Computed values

[DFT-r2SCAN] RhIr2 (space group P-3m1), dilute Cu solute: Cu solution energy E_sol = 0.38 eV, enthalpy of solution of Cu at saturation = 0.38 eV, volume change per Cu solute atom = -1.9 Å³, change in heat of solution ΔH_sol on going from the elemental reference to saturation = 0.00 eV
[DFT-r2SCAN] UBN (space group Cmcm), dilute Cu solute: Cu solution energy E_sol = 2.04 eV, enthalpy of solution of Cu at saturation = 2.04 eV, volume change per Cu solute atom = 9.1 Å³, change in heat of solution ΔH_sol on going from the elemental reference to saturation = 0.00 eV
[DFT-r2SCAN] Hf3Zr6N (space group Cmc2_1), dilute Cu impurity: Cu solution energy E_sol = 0.76 eV, enthalpy of solution of Cu at saturation = 1.33 eV, volume change per Cu solute atom = -8.5 Å³, change in heat of solution ΔH_sol on going from the elemental reference to saturation = 0.57 eV
[DFT-r2SCAN] RuOs2 (space group Cmcm), dilute Cu impurity: Cu solution energy E_sol = 1.17 eV, enthalpy of solution of Cu at saturation = 1.17 eV, volume change per Cu solute atom = -1.4 Å³, change in heat of solution ΔH_sol on going from the elemental reference to saturation = 0.00 eV